Simulation summary

trigonal N4 Ti2 W1 Zr1 (No. 164) / DFT (PBEsol) / volume of the unit cell (8 atoms) 82.28 Å³ / volume per atom 10.29 Å³